{"compound": "ZnPd₄Sr₂Si₃", "space_group": "P4̄m2, tetragonal", "method": "r2SCAN meta-GGA", "C11 [GPa]": 155, "C12 [GPa]": 60.0, "C13 [GPa]": 89.0, "C33 [GPa]": 133, "C44 [GPa]": 44.4, "C66 [GPa]": 19.0}
{"compound": "In₂Ca₄N", "space_group": "I4₁/amd, tetragonal", "system": "neutral N vacancy (V_{N}), N-rich limit", "method": "r2SCAN meta-GGA", "defect formation energy without geometry optimisation [eV]": 3.54}
{"compound": "Pt₂ZnTe₂", "space_group": "R3̄m, rhombohedral", "method": "r2SCAN+rVV10", "bulk modulus B [GPa]": 76}
{"compound": "Bi₄AuAg₃Ca₂Ba₂", "space_group": "Cm, monoclinic", "method": "DFT (PBEsol)", "mean interatomic distance between gold and its 3 nearest neighbouring atoms [Å]": 2.853, "mean interatomic distance between silver and its 3 nearest neighbouring atoms [Å]": 2.874}
{"compound": "CoHf₂SrP₄", "space_group": "P2₁/m, monoclinic", "method": "r2SCAN+rVV10", "remark": "the magnetic order is undecided", "maximum local magnetic moment [μB]": 0.45, "magnetization [T]": 0.03, "abs((N_↑ − N_↓)/(N_↑ + N_↓)) at E_F [%]": 3, "magnetic energy difference ΔE = E_other − E_FM (lowest-energy other order) [meV per magnetic atom]": 0.0}
{"compound": "AlZn₂Cu₃", "space_group": "P3̄m1, trigonal", "method": "r2SCAN meta-GGA", "bulk modulus B [GPa]": 136}
{"compound": "AcPb₂NaS₄", "space_group": "I4/mmm, tetragonal", "method": "r2SCAN+rVV10", "cell volume per atom [Å³ per atom]": 26.4}
{"compound": "CuNi₂Ti₃", "space_group": "P3̄m1, trigonal", "method": "MACE-MPA-0 (machine-learned potential)", "cell volume per atom [Å³ per atom]": 14.0}
{"compound": "LaPt2As2", "space_group": "I4/mmm", "method": "r2SCAN meta-GGA", "mean Bader atomic volume of lanthanum [Å3]": 21.6, "mean Bader atomic volume of platinum [Å3]": 22.0, "mean Bader atomic volume of arsenic [Å3]": 17.8}
{"compound": "Si₁₃Se₂", "space_group": "P4̄m2, tetragonal", "method": "HSE06 hybrid DFT", "calculated smallest direct gap [eV]": 0.80}
{"compound": "Zr₃O₂", "space_group": "P6₁22, hexagonal", "method": "r2SCAN meta-GGA", "volumetric mass density [g/cc]": 6.75, "E_hull (compound itself excluded from the hull) [meV atom⁻¹]": 49, "cohesive energy per atom [eV/atom]": 6.86, "electronic density of states at the Fermi level N(E_F) [per eV per atom]": 0.43}
{"compound": "TlBa₂KI₆", "space_group": "R3, rhombohedral", "method": "DFT-LDA", "remark": "doubtful: it includes the strain energy of another functional's geometry", "formation enthalpy [eV/atom]": -1.72}
{"compound": "amorphous lanthanum lutetium oxynitride (Lu/(La+Lu) = 0.23, N/(N+O) = 0.14)", "method": "r2SCAN+rVV10", "remark": "a learned potential made the glass; this method failed its lab check; its conductivities tend to be low", "Allen-Feldman thermal conductivity at 100 K [W/(m·K)]": 0.433, "Allen-Feldman thermal conductivity at 150 K [W/(m·K)]": 0.551, "Allen-Feldman thermal conductivity at 200 K [W/(m·K)]": 0.626, "Allen-Feldman thermal conductivity at 250 K [W/(m·K)]": 0.673, "Allen-Feldman thermal conductivity at 400 K [W/(m·K)]": 0.739, "Allen-Feldman thermal conductivity at 500 K [W/(m·K)]": 0.757}
{"compound": "ScRhB₂O₆(101̄4) slab", "space_group": "R3̄, rhombohedral", "method": "r2SCAN meta-GGA", "surface ionisation energy [eV]": 6.13}
{"compound": "ZnSrOSe", "space_group": "P6₃mc, hexagonal", "method": "r2SCAN meta-GGA", "remark": "signs depend on the cell's orientation", "Pockels coefficient r33 [pm/V]": 2.93, "Pockels coefficient r51 [pm/V]": 0.58, "Pockels coefficient r13 [pm/V]": 0.38}
{"compound": "AlGaSr₂S₅", "space_group": "Cmc2₁, orthorhombic", "method": "r2SCAN meta-GGA", "calculated bandgap [eV]": 2.50}